Ir4AlB3 [Pmmm] by DFT (r2SCAN) => cell volume V (Z = 2) 183.2 Å³
Ti2NiAl3 [R-3m] by MS-B86bl => cell volume V (hexagonal axes, Z = 3) 268.6 Å³
TiAg [P4/mmm] by OFR2 => cell volume V (2 atoms) 32.90 Å³
MnNi5 [P2/m] by DFT (r2SCAN) => cell volume V 65.80 Å³, number of formula units Z 1, volume per atom 10.97 Å³
YScCu [P4/nmm] by MACE-MPA-0 (machine-learned potential) => cell volume V (Z = 2) 139.0 Å³
HfTaMo14 [Cmmm] by DFT (r2SCAN) => cell volume V (32 atoms) 512.6 Å³
Ba2HfPbO6 [P4/mmm] by DFT-PBEsol => cell volume V 150.0 Å³, number of atoms in the cell 10
Na3GdMn2O6 [P-1] by DFT-PBEsol => cell volume V 143.5 Å³, number of formula units Z 1
chalcopyrite CuInSe2 [I-42d] by DFT (r2SCAN) => cell volume V 393.0 Å³, number of formula units Z 4
In2SbTe [P4/mmm] by rSCAN => cell volume V (4 atoms) 115.7 Å³, volume per atom 28.93 Å³
L21 Ru2MnGa by rMS-RPBEl (remark: not the ground state) => cell volume V 210.1 Å³, number of atoms in the cell 16
InBAs2 [P-4m2] by PET-OMAD-S (machine-learned potential) => cell volume V 80.36 Å³, number of atoms in the cell 4, volume per atom 20.09 Å³
RbCrSe2 [P-3m1] by SevenNet-0 (machine-learned potential) => cell volume V (Z = 1) 101.7 Å³
ilmenite-type cadmium metastannate by DFT (r2SCAN) => cell volume V (hexagonal axes, 30 atoms) 390.0 Å³, volume per atom 13.00 Å³
Hg4STe3 [R3m] by optPBE-vdW => cell volume V (hexagonal axes) 835.9 Å³, number of atoms in the cell 24
RhSnTe [P21/c] by DFT-PBEsol => cell volume V 264.1 Å³, number of atoms in the cell 12, volume per atom 22.01 Å³
Ga2AlB3P6 [Amm2] by PBE+D3(BJ) => cell volume V (24 atoms) 475.5 Å³
silver iodate (AgIO3) [Pca21] by hybrid DFT (HSE06) => cell volume V 660.8 Å³, number of formula units Z 8, volume per atom 16.52 Å³
Nb5As2P3 [P-6m2] by PET-OMat-S (machine-learned potential) => cell volume V 168.2 Å³, number of formula units Z 1
Mg3Pt2Cu [Cmmm] by vdW-DF-cx => cell volume V 188.3 Å³, number of atoms in the cell 12
YCrF6 [R-3] by r²SCAN+U => cell volume V (hexagonal axes, Z = 3) 256.1 Å³
Ag3Se2 [C2/m] by DFT (r2SCAN) => cell volume V (Z = 4) 407.2 Å³
cadmium silicon arsenide (CdSiAs2) [Amm2] by DFT-PBEsol => cell volume V (Z = 8) 783.0 Å³
Mg3Co3(AsO4)4 [P21/c] by r²SCAN+U => cell volume V 631.3 Å³, number of formula units Z 2